First-principles data

crystal; symmetry; theory; r2SCAN-based critical temperature within the isotropic Migdal–Eliashberg formalism [K]
AlBe2; P63/mmc; isotropic Eliashberg theory in r2SCAN; 6.9